First-principles data

KO₂F₂ in C2/m by AM05 (remark: doubtful: it relaxed to a cell whose proportions differ from the given one's by over 8%) → unit cell volume 191.3 Å³, number of atoms in the cell 10
TaInO₂ in P6₃/mmc by r²SCAN+rVV10 → unit cell volume (8 atoms) 108.0 Å³, volume per atom 13.50 Å³
Mg2CdHgSe4 in I-42m by DFT-PBEsol → unit cell volume 436.5 Å³, number of formula units Z 2
NiCoGe₂ in Pmc2₁ by PET-OMat-S (machine-learned potential) → unit cell volume 107.5 Å³, number of atoms in the cell 8, volume per atom 13.43 Å³